At the r2SCAN meta-GGA level, barium perrhenate (P-3m1) shows a magnetic moment per formula unit of 0.00 μB. At the r2SCAN meta-GGA level, LaY<sub>2</sub>Au<sub>3</sub> (Cmmm) shows a magnetic moment of 0.00 μB per formula unit. At the r2SCAN meta-GGA level, Cu2CoSiSe4 (I-42m) shows a total magnetic moment per formula unit of 0.00 μB. According to DFT (PBEsol), TiTc (Pm-3m) has a total magnetic moment of 0.00 μB/formula unit. At the HSE06 hybrid DFT level, ZnHfO3 (R3c) shows a M<sub>tot</sub> per f.u. of 0.00 μB. According to r2SCAN+rVV10, Cs2TcMnAs2 (Pccm) has a total spin moment per formula unit of 0.00 μB. At the r2SCAN meta-GGA level, Ti<sub>4</sub>ZnInC<sub>2</sub> (P-6m2) shows a total magnetic moment per formula unit of 0.00 μB. According to r2SCAN+rVV10, C<sub>12</sub>H<sub>8</sub>CuN<sub>4</sub>O<sub>2</sub> (P-1) has a magnetic moment of 1.00 μB/formula unit. According to r2SCAN meta-GGA, Ag<sub>4</sub>NiFe<sub>3</sub>O<sub>8</sub> (C2/m) (remark: the magnetic order is undecided) has a total magnetic moment of 3.92 μB per formula unit. At the DFT (PBE) level, Pt2Si (Fm-3m) shows a magnetic moment of 0.00 μB per formula unit. According to DFT (PBEsol), TiAsTe (Immm) has a net magnetic moment of 0.00 μB/formula unit. At the r2SCAN meta-GGA level, WTcIr<sub>2</sub> (Cmcm) shows a magnetic moment per formula unit of 0.00 μB. According to r2SCAN meta-GGA, Ba<sub>3</sub>In<sub>3</sub>N<sub>5</sub> (C2/c) has a total magnetic moment of 0.00 μB per formula unit. According to r2SCAN meta-GGA, KSrCd<sub>4</sub> (Imm2) has a magnetic moment of 0.00 μB per formula unit. At the r2SCAN meta-GGA level, Rb<sub>3</sub>GaF<sub>6</sub> (Fm-3m) shows a net moment per formula unit of 0.00 μB. According to DFT (PBEsol), LiBa<sub>2</sub>TiO<sub>6</sub> (Fm-3m) (remark: doubtful: two programs disagree under PBEsol; another spin order may be lower) has a net moment per formula unit of 3.0 μB.